r²SCAN predicts that Sr2ZnAl2 (Immm) has an unscreened plasma frequency of 3.73 eV, a root mean square (RMS) electron velocity on the Fermi surface of 5.47 ×10⁵ m/s, a ρλ of 20.6 ×10⁻¹⁶ Ω m², a min. plasma freq. of 2.11 eV, a maximum Drude plasma frequency of 4.32 eV and a product of resistivity and electron mean free path along the most favourable axis of 15.8 ×10⁻¹⁶ Ω m². r²SCAN predicts that SrCa (P4/mmm) has an energy above hull (E_hull) of 29 meV/atom, an atomization energy per atom of 1.92 eV per atom and a volumetric mass density of 2.14 g/cc.